* Co4P2RhSr (Immm): PBEsol+DMFT Sommerfeld coefficient γ 27.232 mJ/(mol K²)
* La3MgNi3 (Cmcm): r²SCAN E_hull 45 meV per atom, energy of cohesion 4.13 eV atom⁻¹, density of states at the Fermi level 0.83 per eV per atom, Sommerfeld constant without mass enhancement 13.72 mJ/(mol K²), mass per unit volume 6.58 g/cm³
* MoPt2Te8V (P2): PBEsol+DMFT Sommerfeld coefficient γ 17.51 mJ/(mol K²)
* Ca8Si11 (Imm2): r²SCAN E_hull 33 meV per atom, energy of cohesion 4.07 eV atom⁻¹, density of states at the Fermi level 0.39 per eV per atom, Sommerfeld constant without mass enhancement 17.5 mJ/(mol K²), mass per unit volume 2.46 g/cm³